We ran LAK on perovskite BaZrS3 and found that its unit cell volume is 516.8 Å³ and its number of formula units Z is 4.
We ran r²SCAN+rVV10 on K4CeSm3S8 (No. 166) and found that its volume of the unit cell (hexagonal axes) is 1294 Å³ and its number of atoms in the cell is 48.
We ran HSE on ZnWO4 (No. 215) and found that its unit cell volume is 79.92 Å³ and its number of atoms in the cell is 6.
We ran PET-OMat-S (machine-learned potential) on Nb6AlGa (No. 200) and found that its volume of the conventional unit cell is 140.8 Å³, its number of formula units Z is 1 and its volume per atom is 17.60 Å³.
When Ba2Pt2GaSn3 (No. 8) is calculated with r²SCAN, the unit cell volume is 425.8 Å³ and the number of atoms in the cell is 16.
We ran rev-vdW-DF2 on PtReSe4 (No. 156) and found that its volume of the conventional unit cell is 129.5 Å³ and its number of atoms in the cell is 6.
When Sc2Co (No. 140) is calculated with r²SCAN, the unit cell volume (12 atoms) is 224.8 Å³.
We ran r²SCAN on SrAlOsO5 (C2/c) and found that its cell volume is 408.6 Å³, its number of formula units Z is 4 and its volume per atom is 12.77 Å³.